Computed values

| Formula | Space group | Case | Functional | Remark | Result |
|---|---|---|---|---|---|
| GaN | - | diffusion of interstitial In, q = +3 | r²SCAN | In r2SCAN a form with the displaced host atom further from the guest, or the host further rearranged, lies up to 0.3 eV below the lowest compact form | migration barrier in the (0 0 1) plane 1.01 eV; upper-bound estimate of the three-dimensional migration energy barrier 1.47 eV |
| HfTi₄Mn | C2/m, no. 12 | -3.6% biaxial strain in the (001) plane, other dimensions held | MACE-MPA-0 (machine-learned potential) | - | elastic strain energy 47.36 meV per atom; average in-plane normal stress (+ tensile, − compressive) -13.68 GPa |